First-principles data

## La6RhGe2S14 (P1)
r2SCAN results
bulk modulus: 63 GPa

## calcium iron gallium oxide (CaFeGaO₄) (Cmcm)
r²SCAN+U results
bulk modulus: 121 GPa

## C₄H₃KN₂O₄ (C2/c)
r²SCAN+rVV10 results
bulk modulus: 17 GPa

## potassium indium fluoride (KInF₃) (P2₁/c)
r²SCAN+rVV10 results
bulk modulus: 40 GPa

## RhTeCl (C2/m)
r²SCAN+rVV10 results
bulk modulus: 36 GPa

## calcium bismuth fluoride (Ca₂BiF₂) (I4/mmm)
r2SCAN results
bulk modulus: 55 GPa

## MgZn₃S₂Se₂ (R3m)
PBEsol results
bulk modulus: 66 GPa

## ZrBi₂ intermetallic (I4/mcm)
r²SCAN+rVV10 results
bulk modulus: 82 GPa